First-principles data

We ran r2SCAN+rVV10 on monoclinic S1 Se11 (space group No. 3) (temperature: 300) and found that its lattice thermal conductivity κL in the c direction at 300 K from the phonon BTE with the r2SCAN functional is 3.16 W/(m K). When monoclinic Ba1 Cs3 Sb1 Te3 Zr1 (space group No. 14) (temperature: 300) is calculated with DFT-r2SCAN, the lattice thermal conductivity κL in the c direction at 300 K from the phonon BTE with the r2SCAN functional is 0.18 W/(m K). We ran DFT-r2SCAN on cubic Be1 Te4 Zn3 (space group No. 215) (temperature: 300) and found that its lattice thermal conductivity κL in the c direction at 300 K from the phonon BTE with the r2SCAN functional is 15.64 W/(m K) and its increase in κL from natural abundance to isotopically pure at 300 K in r2SCAN is 5.6 %. We ran DFT-r2SCAN on MgZn4S5 (space group I-4) (temperature: 300) and found that its lattice thermal conductivity κL in the c direction at 300 K from the phonon BTE with the r2SCAN functional is 19.56 W/(m K).